When zirconium titanium carbide (ZrTiC) (R3m) is calculated with r2SCAN meta-GGA, the unit-cell volume (hexagonal axes, Z = 3) is 136.7 Å³.